Calculated properties

compound  symmetry  functional  E_form [eV/atom]
rhombohedral Lu1 O2 Tl1  No. 166  r2SCAN+rVV10  -2.61
monoclinic Br7 S1 Ta3  No. 8  r2SCAN+rVV10  -1.09